At the PET-OMAD-S (machine-learned potential) level, RbIO3 (R3m) shows a volume of the conventional unit cell (hexagonal axes, Z = 3) of 266.7 Å³. At the r2SCAN+rVV10 level, Sn8In (#74) shows a volume of the conventional unit cell (72 atoms) of 2712 Å³. At the Stillinger-Weber (force field) level, HgCdS2 (#156) shows a volume of the conventional unit cell of 99.94 Å³, a number of atoms in the cell of 4 and a volume per atom of 24.98 Å³. At the GGA-PBEsol level, CdBeSi2P4 (#82) shows a volume of the conventional unit cell of 299.0 Å³ and a number of formula units Z of 2. At the r²SCAN level, FeS (#15) shows a volume of the conventional unit cell (32 atoms) of 475.5 Å³. According to MACE-MPA-0 (machine-learned potential), NiCoHfSi2 (#119) has a volume of the conventional unit cell of 135.6 Å³ and a number of formula units Z of 2. According to r2SCAN+rVV10, ScCeSb (#139) has a volume of the conventional unit cell (Z = 4) of 334.9 Å³ and a volume per atom of 27.91 Å³. At the GGA-PBE level, Re (#194) shows a volume of the conventional unit cell of 59.72 Å³, a number of atoms in the cell of 4 and a volume per atom of 14.93 Å³. At the GGA-PBEsol level, SnZrSi2O8 (#6) shows a volume of the conventional unit cell of 121.4 Å³ and a number of formula units Z of 1. At the GGA-PBEsol level, Al3InSb4 (#115) shows a volume of the conventional unit cell of 244.5 Å³, a number of formula units Z of 1 and a volume per atom of 30.57 Å³. According to r2SCAN+rVV10, InCo7 (#225) has a volume of the conventional unit cell (32 atoms) of 381.9 Å³. According to r2SCAN+D3(BJ), La4H11F (#8) has a volume of the conventional unit cell (Z = 2) of 391.5 Å³. At the r2SCAN+rVV10 level, Zr2SiSb3 (P-4m2) shows a volume of the conventional unit cell of 131.8 Å³, a number of formula units Z of 1 and a volume per atom of 21.96 Å³. At the LDA level, chalcopyrite MgSiN2 shows a volume of the conventional unit cell (Z = 4) of 166.4 Å³ and a volume per atom of 10.40 Å³. At the r2SCAN0 level, AuLaSb2 (#129) shows a volume of the conventional unit cell (8 atoms) of 209.4 Å³. At the PBEsol+D3(BJ) level, 4H-SnS2 shows a volume of the conventional unit cell (Z = 2) of 126.6 Å³. According to revTPSS, Ca3Mg2Al4Si4P2 (C2/m) has a volume of the conventional unit cell of 635.4 Å³ and a number of atoms in the cell of 30. At the PET-OMat-S (machine-learned potential) level, Ir4Mo2NbTaSi4 (#6) shows a volume of the conventional unit cell of 176.3 Å³ and a number of formula units Z of 1. At the PET-OMat-S (machine-learned potential) level, RhNb (#10) shows a volume of the conventional unit cell of 96.28 Å³ and a number of formula units Z of 3. According to HSE, rock salt SnS (#225) has a volume of the conventional unit cell (Z = 4) of 194.3 Å³. At the GGA-PBEsol level, β-VLi3O4 shows a volume of the conventional unit cell of 167.7 Å³ and a number of atoms in the cell of 16. According to HSE, ZnPb4S3Se2 (I4/mmm) has a volume of the conventional unit cell (20 atoms) of 541.0 Å³ and a volume per atom of 27.05 Å³. According to HSE, GaYSi2 (#123) has a volume of the conventional unit cell of 72.99 Å³ and a number of atoms in the cell of 4. According to r²SCAN, NiAl3SiN5 (Pmna) has a volume of the conventional unit cell (40 atoms) of 402.8 Å³. According to r2SCAN+D4, UBi2O6 (#164) has a volume of the conventional unit cell (9 atoms) of 124.1 Å³. According to MACE-MPA-0 (machine-learned potential), Al4CuPdSc2 (#38) has a volume of the conventional unit cell (16 atoms) of 271.5 Å³. According to r²SCAN, HfSi (#65) has a volume of the conventional unit cell of 70.04 Å³ and a number of atoms in the cell of 4. At the r²SCAN level, Al3In2BN6 (#146) shows a volume of the conventional unit cell (hexagonal axes) of 417.7 Å³, a number of formula units Z of 3 and a volume per atom of 11.60 Å³. At the PET-MAD-S 1.6 (machine-learned potential) level, B20 CoSi shows a volume of the conventional unit cell of 83.92 Å³, a number of atoms in the cell of 8 and a volume per atom of 10.49 Å³. At the r²SCAN level, PTeO3F3 (#9) shows a volume of the conventional unit cell (Z = 4) of 469.1 Å³ and a volume per atom of 14.66 Å³. At the PET-OMAD-S (machine-learned potential) level, Al4ZrHf (#216) shows a volume of the conventional unit cell of 410.4 Å³ and a number of formula units Z of 4. According to GGA-PBE, MoSnO4F2 (#47) has a volume of the conventional unit cell of 124.8 Å³ and a number of atoms in the cell of 8.